Formula  Space group  experiment  Method  Result
γ-molybdenum monocarbide (MoC)  -  MoC (hexagonal): linear thermal expansion coefficient = 5.76 10⁻⁶/K; MoC (phase not stated): heat capacity = 30.9 J/(mol K) (298.15 K), standard entropy = 36.67 J/(mol K) (298 K)  DFT-PBEsol  average linear thermal expansion coefficient at 300 K 3.758 10⁻⁶/K; Gruneisen gamma at 300 K 1.476; Cp (300 K) 34.86 J/(mol K); entropy at 298.15 K 26.44 J/(mol K)
Ca3Mg2O2N2  R-3m  -  first-order quasi-harmonic phonons in HSE06 (with r2SCAN's k-mesh correction)  coefficient of linear thermal expansion α_L at 300 K, averaged over directions (HSE06 hybrid functional) 12.1 10⁻⁶/K; linear expansion coefficient α averaged over 300–1000 K with the HSE06 hybrid functional 13.7 10⁻⁶/K; HSE06 Grüneisen parameter γ at 300 K 1.58; isochoric temperature derivative of pressure at 300 K from the HSE06 hybrid functional 3.93 MPa/K; Reuss bound on the bulk modulus at 300 K calculated with the HSE06 hybrid functional 105.8 GPa; isobaric molar heat capacity at 300 K using the HSE06 hybrid functional 185.4 J/(mol K)